Simulation summary

Crystal & Symmetry & Functional & Remark & Bulk-to-shear modulus ratio & Speed of longitudinal sound waves [km/s] & Transverse elastic wave velocity v$_{t}$ [km/s] & Average sound speed v$_{avg}$ [km/s] & Debye temperature [K] & Minimum phonon thermal conductivity [W/mK] \\
\hline
M-fergusonite SmNbO$_{4}$ & - & r²SCAN & - & 2.45 & 5.73 & 2.95 & 3.30 & 418 & 1.2 \\
La$_{2}$MgSi$_{2}$ & P4/mbm, no. 127 & r²SCAN & metallic, and in good metals electrons carry most of the heat & 1.43 & 5.19 & 3.12 & 3.45 & 349 & 0.73 \\
Y$_{6}$Ni$_{2}$Al & Immm, no. 71 & r²SCAN & metallic, and in good metals electrons carry most of the heat & 2.31 & 4.36 & 2.28 & 2.55 & 260 & 0.58 \\
YCo$_{5}$P$_{2}$ & Immm, no. 71 & r²SCAN & metallic, and in good metals electrons carry most of the heat & 1.68 & 6.46 & 3.72 & 4.14 & 531 & 1.4 \\
MnBe$_{12}$ & I4/mmm, no. 139 & r²SCAN & metallic, and in good metals electrons carry most of the heat & 0.90 & 10.7 & 7.19 & 7.85 & 1158 & 3.4 \\
La$_{3}$Cu$_{2}$Ag & P4/mmm, no. 123 & r²SCAN & metallic, and in good metals electrons carry most of the heat & 2.74 & 3.40 & 1.68 & 1.89 & 192 & 0.44 \\
Ti4CrCo3 & P4/mmm & r²SCAN & metallic, and in good metals electrons carry most of the heat & 1.71 & 6.47 & 3.71 & 4.12 & 514 & 1.4 \\
Ti6MnRu5 & Immm & r²SCAN & metallic, and in good metals electrons carry most of the heat & 1.99 & 6.73 & 3.69 & 4.12 & 506 & 1.3 \\